Calculated properties

SrAl2Ge2 [P-3m1, no. 164]; MACE-MPA-0 (machine-learned potential); unit cell volume: 117.1 Å³; number of formula units Z: 1
C4H10Se [P21, no. 4]; HSE06+D3(BJ); unit cell volume (30 atoms): 279.2 Å³
Rb2Ag2ZrS4 [C222, no. 21]; r2SCAN+rVV10; unit cell volume (18 atoms): 484.6 Å³
SrGeS2 [Pm]; MS1; unit cell volume (Z = 1): 96.09 Å³
LiCl [P63mc]; GGA-PBE; unit cell volume (Z = 2): 83.57 Å³; volume per atom: 20.89 Å³
Ca5PdAu2 [Pbam]; r²SCAN; volume of the unit cell: 442.9 Å³; number of atoms in the cell: 16
Cs2MgBr4 [I4/mmm, no. 139]; DFT-LDA; unit cell volume: 470.4 Å³; number of atoms in the cell: 14
Ba6NiCu [P-31c, no. 163]; r²SCAN; cell volume: 804.2 Å³; number of atoms in the cell: 16; volume per atom: 50.26 Å³